DFT results

formula	symmetry	functional	magnetic moment [μB/formula unit]
LiTlIn	P4mm, no. 99	r²SCAN	0.00